Computed values

At the B1WC level, In2Al4PSb5 (P3m1) shows a theoretical band gap of 0.44 eV.
According to r²SCAN, Pt2NiAl (P4/mmm) has a theoretical band gap of 0.00 eV.
According to HSE06, orthorhombic TiS5 (No. 63) has a theoretical band gap of 0.00 eV.
At the HSE06 level, a nanosheet of HfSn3Se8 shows a theoretical band gap of 0.63 eV.